Calculated properties

When ZrSnO$_4$ (space group P2/c) (carriers: electrons, per-atom: 0.05) is calculated with r2SCAN, the superconducting critical temperature T$_c$ with 0.05 added electrons per atom in r2SCAN is 25.2 K, the anisotropic T$_c$ at a doping of 0.05 electrons per atom (r2SCAN) is 28.1 K, the r2SCAN electron-phonon coupling constant λ at a doping of 0.05 electrons per atom is 1.10 and the α²F-weighted log-average phonon energy from r2SCAN with 0.05 excess electrons per atom is 26.7 meV.